| compound | space group | functional | remark | net moment [μB/formula unit] |
|---|---|---|---|---|
| CsNa2NpI8 | P2/m, #10 | r2SCAN+U | - | 0.00 |
| pyrite-type nickel disulfide | Pa-3, #205 | rev-vdW-DF2 | in its own antiferromagnetic order | 0.00 |
| Co2Nb3Ge4 | C2/m, #12 | GGA-PBEsol | another spin order may be lower | 0.88 |
| rutile VO2 | P42/mnm | BLYP | - | 1.00 |